First-principles data

[DFT (r2SCAN)] Ca₄Rh₃C₅ (C2/m, monoclinic): DOS at the Fermi level = 0.29 per eV per atom
[r2SCAN+U] Rb₂Ni(H₂P₂O₇)₂·2H₂O (P1̄, triclinic): NN H–O separation = 0.98 angstrom, NN P–O separation = 1.50 angstrom, NN Ni–O separation = 2.05 angstrom, NN Rb–O separation = 2.89 angstrom
[MACE-MPA-0 (machine-learned potential)] LaGa₂Ge₂ (P3̄m1, trigonal): G_VRH = 22.77 GPa, aggregate Young's modulus Y (VRH) = 60.30 GPa, C11 = 90.54 GPa, C12 = 42.76 GPa, C13 = 40.68 GPa, C33 = 85.47 GPa
[r2SCAN with HSE06 band edges] BaTi2O5 (Pnma), Fe on Ti's site, site 4c at 0.27 0.25 0.9, in the growth that favours it most: defect formation energy at mid-gap = 0.92 eV
[B3LYP] Heusler Ni₂ZrSn: heat of formation = -0.51 eV atom⁻¹
[DFT (r2SCAN)] dibismuth trisulfate (C2/c, monoclinic): frequency ω of the strongest infrared-active mode = 1002 1/cm, IR intensity of the most intense mode = 2781 km/mol, total infrared intensity = 15842 km/mol, frequency of the highest polar LO mode = 1255 1/cm
[hybrid DFT (HSE06)] AgSnO(PO₄) (C2/c, monoclinic), (100) slab, outermost layer O, subsurface O and AgSnOP, from the bulk band edges: surface ionisation energy = 7.17 eV
[r2SCAN shifted to the HSE06 gap] Ce₃CuGeS₇ (P6₃, hexagonal): static refractive index n(0) = 2.40, ε∞ = 5.78, index of refraction n for 589 nm light = 2.50, birefringence in the long-wavelength limit = 0.055, birefringence (λ = 589 nm) = 0.057, Abbe number Vd = 17
[DFT (r2SCAN)] NaEuW₂O₈ (I4̄, tetragonal): valence-band effective DOS at 300 K = 1.9e+20 per cm³, energy separation to the next valence band of the same spin = 0.00 eV, absolute energy difference between the majority- and minority-spin VBMs = 0.12 eV
[r2SCAN+rVV10] Cs₂AgLuBr₆ (Fm3̄m, cubic): avg. Bader vol. (Cs) = 39.5 Å3, avg. Bader vol. (Ag) = 19.1 Å3, avg. Bader vol. (Lu) = 13.8 Å3, avg. Bader vol. (Br) = 37.8 Å3
[r2SCAN with HSE06 band edges] Rb₂TbYO₄ (P3̄m1, trigonal), interstitial H atom, defect formation energy minimized over growth conditions: defect formation energy at mid-gap = 1.21 eV
[DFT (r2SCAN)] Rb₂TlPbF₆ (C2, monoclinic): convex hull distance ΔE_hull = 95 meV/atom, cohesion energy = 3.65 eV atom⁻¹, mass per unit volume = 5.69 g/cm³, formation energy with SOC = -2.428 eV atom⁻¹
[DFT (r2SCAN)] Ca₂Ag₃InGe₄ (P4̄m2, tetragonal): ε2^inter(3 eV) = 16, ε2^inter(5 eV) = 5.5
[DFT (r2SCAN)] Y₂NiAu₃Al₄ (P4̄m2, tetragonal): reflectivity for light of wavelength 450 nm = 46 %, reflectivity for light of wavelength 550 nm = 46 %, reflectivity for light of wavelength 633 nm = 57 %, reflectivity for light of wavelength 650 nm = 59 %
[HSE06+D3] Po₂Bi₂S, ultrathin sheet, bilayer, 0° twist, Po atop Po: calculated Eg (direct) = 1.104 eV, interlayer binding energy Eb of the two sheets = 0.189 J/m^2
[G0W0 with spin-orbit coupling] lead aluminate (Ama2, orthorhombic): calculated E_gap = 6.07 eV